[r2SCAN+rVV10] Al3GaN4 [Pmn21]: cell volume V = 169.6 Å³, number of atoms in the cell = 16
[PET-MAD-S 1.6 (machine-learned potential)] TaGe [F-43m]: cell volume V = 196.3 Å³, number of atoms in the cell = 8, volume per atom = 24.54 Å³